r²SCAN predicts that MoMn3Ni12 (space group P4/mmm) has a heat of formation of -0.1 eV/atom. r²SCAN predicts that Pb5Zr4TiO15 (space group Cm) has a max. longitudinal piezo coefficient e of 4.39 C m⁻², a maximum longitudinal piezoelectric coefficient d33* of 55.9 pC/N, a maximum shear piezoelectric coefficient d of 128 pC/N, a hydrostatic d coefficient magnitude of 13.0 pC/N, a maximum longitudinal piezoelectric voltage coefficient g33* of 84.6 mV m/N and a max. thickness-mode k² of 23.4 %. r²SCAN predicts that Ti2Co2SnTe (space group No. 122) has a heat of formation of -0.5 eV/atom. HSE06 predicts that NaLi3B2F10 (space group No. 12) has a frequency of the lowest Γ-point optical mode (negative values denote imaginary frequencies) of -93.85 cm⁻¹. HSE06 predicts that La2AcMnPO3Te (space group P4/nmm) has a mass per unit volume of 6.65 g/cm^3 and an energy above the convex hull of competing phases of 4 meV/atom. r²SCAN+SOC gives negative charge carriers (e⁻) in RhBO3 (space group No. 167) (remark: The undoped crystal's own electrons and holes change the coefficient by 10 μV/K or more up to 10¹⁸ per cm³ at 900 K, and the second set's often at heavier doping and lower temperature too. Those values hang on the gap, and on giving electrons and holes the same relaxation time. r2SCAN usually makes a gap too narrow. HSE06 gives these bands a gap of 3.13 eV) a thermoelectric power (TEP) at 900 K with doping of 1e+18 per cubic centimetre of -837 μV/K, a thermoelectric power (TEP) at 900 K with doping of 1e+19 per cubic centimetre of -653 μV/K, a thermoelectric power (TEP) at 900 K with doping of 1e+20 per cubic centimetre of -455 μV/K and a thermoelectric power (TEP) at 900 K with doping of 1e+21 per cubic centimetre of -259 μV/K. r²SCAN gives PdNi2Al (space group No. 123) (at 2.5 GPa) a frequency of the lowest Γ-point optical mode (negative values denote imaginary frequencies) of 160.6 cm⁻¹. r²SCAN+rVV10 predicts that Li6AlCl9 (space group No. 162) has an atomic volume of 18 Å^3/atom. r²SCAN gives Ca2Cu2Ga3 (space group No. 12) an absolute value of the nuclear quadrupole coupling constant of copper of 11.4 MHz and a highest-frequency Cu NQR line of 5.76 MHz. r²SCAN predicts that the (101) face of IrAl4Ge (space group No. 141) (terminated by 2 Al, with Ir beneath) has an E_vac − EF of 4.1 eV. r²SCAN predicts that CuAg8Zn2 (space group No. 12) has an absorption cross section per particle volume (C_abs/V) for a small sphere immersed in water, 400 to 700 nm of 33 μm²/μm³ and an absorption cross section per particle volume (C_abs/V) for a small sphere immersed in water, 700 to 1350 nm of 0.59 μm²/μm³. Experimentally, SiO2 (P3221) has a cohesive energy of 1851 kJ/mol (quartz, 0 K). AFQMC on cohesion (with the RPA's size correction) gives alpha-quartz SiO2 (space group P3221) a cohesive energy from auxiliary-field quantum Monte Carlo of 6.47 eV/atom and a correlation share of E_coh of 29 %. HSE06 predicts that Li2GeF6 (space group No. 150) has a theoretical band gap Eg of 9.1 eV. r²SCAN predicts that MoAl3 (space group C2/m) has an elastic constant C44 of 128 GPa, an elastic constant C55 of 94.3 GPa, an elastic constant C66 of 132 GPa, an elastic constant C15 of 2.0 GPa, an elastic constant C25 of -1.3 GPa and an elastic constant C35 of -23.0 GPa. r²SCAN gives Ag5Hg4P8Cl5 (space group No. 12) a heat of formation of -0.4 eV/atom. r²SCAN predicts that ruthenium-99 Mössbauer spectra of YNiRuP2 (space group No. 119) has an isomer shift at Ru nuclei with respect to a metallic Ru absorber of -0.43 mm/s, an e²qQ for Ru of -0.19 mm/s, a Vzz at the Ru nucleus of -2.51 ×10²¹ V/m² and a (Vxx − Vyy)/Vzz at the Ru site of 0.00. r²SCAN+rVV10 predicts that Sr4Te3Se (space group No. 13) (at 300 K) has a third-order force as a percentage of the second-order force for classical thermal displacements of 19 and a 4ph percentage of the scattering rate of heat-carrying modes of 11. HSE06 gives the Sc-In pair (ScHf–InHf) in baddeleyite-type HfO2 a total spin moment for q = 0 of 2 Bohr magnetons, a total spin moment for q = -1 of 1 Bohr magnetons and a total spin moment for q = -2 of 0 Bohr magnetons. r²SCAN+rVV10 predicts that GeS (100) (Pnma) with a ScPt (110) (Pm-3m) overlayer has a shortest nearest-neighbor distance across the interface of 2.48 Å and a dipole-induced potential shift at the interface of -0.524 eV. revPBE predicts that B1 CaTe has a c33 of 74.1 GPa, a c44 of 18.1 GPa and a c66 of 18.1 GPa. r²SCAN+rVV10 gives Bi2O2(SO3) (space group No. 1) an atomic volume of 14 Å^3/atom. r²SCAN+DMFT at 600 K with a fixed double counting, paramagnetic predicts that Hf3TiC4 (space group Pm-3m) has a theoretical paramagnetic-phase band gap from dynamical mean-field theory of 0.0 eV, a DMFT mass enhancement 1/Z of 1.02, a DMFT Sommerfeld coefficient Cel/T per formula unit of 2.2 mJ/(mol K²), an equal-time local moment from DMFT of 1.465 Bohr magnetons and a long-lived local magnetic moment (DMFT) of 0.00 Bohr magnetons. r²SCAN+SOC predicts that ScMoO4F (space group C2/m) has a valence-band spin splitting of 0.00 meV, a spin-splitting parameter α of the valence band of 0.00 eV Å, a conduction-band spin splitting of 0.00 meV and a conduction band spin splitting parameter αc of 0.00 eV Å. r²SCAN gives Ba4Pt3Ge (space group No. 25) a λ at the reflectance dip of 480 nm and a reflectance at the dip of 37 %.